Simulation summary

- Sr2AgAu2 (Immm, #71): DFT (r2SCAN) interband ε2 (3 eV) 4.9, interband ε2 (5 eV) 4.2
- MoMnAl2 (P4mm, #99): DFT (r2SCAN) interband ε2 (3 eV) 29, interband ε2 (5 eV) 11
- TaWB3 (Cmcm): DFT (r2SCAN) interband ε2 (0.5 eV) 69, interband ε2 (0.75 eV) 63, interband ε2 (1 eV) 61, interband ε2 (1.25 eV) 56, interband ε2 (1.5 eV) 46, interband ε2 (2 eV) 29
- La4Co3Al16 (P4/mmm, #123): DFT (r2SCAN) interband ε2 (3 eV) 21, interband ε2 (5 eV) 7.7
- SrIrGa3 (I4mm): DFT (r2SCAN) interband ε2 (3 eV) 7.0, interband ε2 (5 eV) 5.2
- MoNi5 (P-62m): DFT (r2SCAN) interband ε2 (3 eV) 20, interband ε2 (5 eV) 6.7
- Ti6TaIr5 (Immm, #71): DFT (r2SCAN) interband ε2 (3 eV) 18, interband ε2 (5 eV) 15
- NbMn4Zn (F-43m, #216): DFT (r2SCAN) interband ε2 (0.5 eV) 67, interband ε2 (0.75 eV) 59, interband ε2 (1 eV) 57, interband ε2 (1.25 eV) 51, interband ε2 (1.5 eV) 44, interband ε2 (2 eV) 34
- WRu2Ir (Ama2): DFT (r2SCAN) interband ε2 (0.5 eV) 102, interband ε2 (0.75 eV) 53, interband ε2 (1 eV) 35, interband ε2 (1.25 eV) 35, interband ε2 (1.5 eV) 38, interband ε2 (2 eV) 40
- Y2MgCo (P4/mmm, #123): DFT (r2SCAN) interband ε2 (3 eV) 9.8, interband ε2 (5 eV) 6.8
- AgZnIn4 (P4/mmm, #123): DFT (r2SCAN) interband ε2 (3 eV) 7.0, interband ε2 (5 eV) 2.1
- FePd6Ga (P4/mmm, #123): DFT (r2SCAN) interband ε2 (3 eV) 12, interband ε2 (5 eV) 5.6
- ordered LaGe0.5Si1.5 (Fmmm, #69): DFT (r2SCAN) interband ε2 (3 eV) 8.9, interband ε2 (5 eV) 7.8
- Sc6GeAs2Te3 (C2/m, #12): DFT (r2SCAN) interband ε2 (3 eV) 10, interband ε2 (5 eV) 8.8
- Ca2PdPt2 (C2/c, #15): DFT (r2SCAN) interband ε2 (3 eV) 10, interband ε2 (5 eV) 6.5
- CuAu5Al4 (Immm, #71): DFT (r2SCAN) interband ε2 (3 eV) 11, interband ε2 (5 eV) 4.7